First-principles data

monoclinic Ca2Al2Ge3 (space group C2/m, no. 12) by r2SCAN -> elastic constant C44 43.0 GPa, elastic constant C55 38.7 GPa, elastic constant C66 28.4 GPa, elastic constant C15 -10.3 GPa, elastic constant C25 7.1 GPa, elastic constant C35 -8.3 GPa
orthorhombic BaNd2O4 (space group Pnma, no. 62) by r2SCAN -> elastic constant C11 131 GPa, elastic constant C12 69.9 GPa, elastic constant C13 53.6 GPa, elastic constant C22 230 GPa, elastic constant C23 84.4 GPa, elastic constant C33 175 GPa
monoclinic ScHfCoSi2 (space group C2/m, no. 12) by r2SCAN -> elastic constant C44 107 GPa, elastic constant C55 98.1 GPa, elastic constant C66 107 GPa, elastic constant C15 2.0 GPa, elastic constant C25 7.2 GPa, elastic constant C35 10.2 GPa
tetragonal SrNiOS (space group P4/nmm, no. 129) by r2SCAN -> elastic constant C11 142 GPa, elastic constant C12 129 GPa, elastic constant C13 17.6 GPa, elastic constant C33 125 GPa, elastic constant C44 10.7 GPa, elastic constant C66 99.9 GPa
monoclinic Sc3Cu4Ga7 (space group C2/m, no. 12) by r2SCAN -> elastic constant C46 -4.2 GPa
orthorhombic HfZr6Nb (space group Amm2, no. 38) by r2SCAN -> elastic constant C55 38.4 GPa, elastic constant C66 44.1 GPa
BaNp(PO4)2 (space group C2/c) by r2SCAN -> elastic constant C44 55.5 GPa, elastic constant C55 22.5 GPa, elastic constant C66 18.2 GPa, elastic constant C15 14.6 GPa, elastic constant C25 -3.5 GPa, elastic constant C35 -13.0 GPa
monoclinic AgCuTiS3 (space group P2_1/m, no. 11) by r2SCAN -> elastic constant C11 57.6 GPa, elastic constant C12 39.4 GPa, elastic constant C13 45.5 GPa, elastic constant C22 121 GPa, elastic constant C23 38.0 GPa, elastic constant C33 91.3 GPa
NH4V(HPO3)2 (space group Cmc21) by r2SCAN+U+rVV10 -> elastic constant C44 15.9 GPa, elastic constant C55 15.4 GPa, elastic constant C66 53.4 GPa
monoclinic Ba2Ni5Ge4 (space group C2/m, no. 12) by r2SCAN -> elastic constant C44 41.2 GPa, elastic constant C55 26.7 GPa, elastic constant C66 16.0 GPa, elastic constant C15 -4.3 GPa, elastic constant C25 -13.1 GPa, elastic constant C35 6.8 GPa
hexagonal SrInGe (space group P6_3/mmc, no. 194) by r2SCAN -> elastic constant C11 91.3 GPa, elastic constant C12 32.0 GPa, elastic constant C13 29.0 GPa, elastic constant C33 43.6 GPa, elastic constant C44 35.9 GPa
triclinic Co4Ga (space group P-1, no. 2) by r2SCAN -> elastic constant C24 3.8 GPa, elastic constant C25 45.4 GPa, elastic constant C26 -3.4 GPa, elastic constant C34 -1.9 GPa, elastic constant C35 -4.6 GPa, elastic constant C36 -9.3 GPa
triclinic C16H28Cl2N4PdS2 (space group P-1, no. 2) by r2SCAN+rVV10 -> elastic constant C11 22.9 GPa, elastic constant C12 8.5 GPa, elastic constant C13 4.3 GPa, elastic constant C22 16.3 GPa, elastic constant C23 7.0 GPa, elastic constant C33 29.0 GPa
monoclinic Y6SiTe3Se2 (space group C2/m, no. 12) by r2SCAN+rVV10 -> elastic constant C11 125 GPa, elastic constant C12 36.4 GPa, elastic constant C13 51.8 GPa, elastic constant C22 125 GPa, elastic constant C23 51.7 GPa, elastic constant C33 115 GPa
Tl4CrI6 (space group Cccm) by r2SCAN+U+rVV10 -> elastic constant C44 13.7 GPa, elastic constant C55 11.5 GPa, elastic constant C66 7.3 GPa
monoclinic HfSbSe4 (space group C2/m, no. 12) by r2SCAN+rVV10 -> elastic constant C46 -14.3 GPa